CuFeN (space group P4/nmm, #129), at 4 GPa
functional: PBEsol
computed Eg: 0.00 eV

HgS0.381Te0.619 (space group P3221), random alloy
functional: HSE06
computed Eg: 1.34 eV

GeSe₂ (space group P6₃mc, #186), on the lattice of SnSe2
functional: LDA (VWN)
computed Eg: 0.00 eV
measured: unstrained GeSe2 (amorphous, glass): optical gap 2.24 eV (approximate)

Cl₆FrPa (space group R3̄m, #166)
functional: HSE06
computed Eg: 4.18 eV

SrCuS₀.₅Te₀.₅F (space group P4/nmm, #129), randomly mixed alloy
functional: HSE06
remark: The cell didn't keep the structure that is given, since its atoms moved up to 1.4 Å from their sites, so its values are those of a distorted form
computed Eg: 2.51 eV

IrSi₂Y₂ (space group P4/mbm, #127)
functional: r2SCAN
computed Eg: 0.00 eV

CaCePa2O8 (space group I-4m2)
functional: HSE06
computed Eg: 3.53 eV

Al38VN39 (space group P31m)
functional: HSE06
computed Eg: 2.44 eV

CuF₆PbPd (space group C2, #5)
functional: r2SCAN+U
computed Eg: 1.32 eV

As₂F₁₄H₂Pb (space group P1̄, #2)
functional: HSE06
computed Eg: 7.32 eV

KLiSb₂Se₄ (space group Cmcm, #63)
functional: r2SCAN+rVV10
computed Eg: 0.33 eV

CoO₄P (space group C222₁, #20)
functional: HSE06
computed Eg: 2.97 eV

Ti2RuNiBi2 (space group I-42d), +1.6% biaxial strain in the (001) plane, other dimensions held
functional: PBEsol
computed Eg: 0.31 eV

C11H13Br2N3Ni (space group P-1)
functional: HSE06
computed Eg: 3.72 eV

Ga₂SSeTe (space group Cc, #9)
functional: r2SCAN+rVV10
computed Eg: 0.94 eV

ZnV2O4 (space group I41/amd), +1% biaxial strain in the (100) plane
functional: r2SCAN
computed Eg: 0.00 eV

Au₂Bi₂Cs₃K (space group Pm, #6)
functional: HSE06
computed Eg: 1.34 eV

211 MAX phase AlCZr₂
functional: PBEsol
computed Eg: 0.00 eV

CuMoO₄ (space group Cmcm, #63), +0.8% uniaxial strain along [100]
functional: HLE16
computed Eg: 0.33 eV

Al₂La₄Mg (space group R3̄m, #166)
functional: r2SCAN
computed Eg: 0.00 eV

Ge₃O₂₅P₆Si₂ (space group P3̄1c, #163)
functional: r2SCAN
computed Eg: 5.36 eV

AgBr₆LiMn₂ (space group R3, #146)
functional: HSE06
computed Eg: 4.08 eV

S₃Sb₂Si₂Te₃ (space group P1, #1)
functional: HSEsol
computed Eg: 1.06 eV

La3Cd2As6 (space group C2/m)
functional: HSE06
computed Eg: 0.00 eV